DFT results

Compound	Space group	Method	Magnetic moment per formula unit [μB]
MoMn7As6	Cm, No. 8	r²SCAN+rVV10	10.79
LuInO3	R-3	r2SCAN meta-GGA	0.00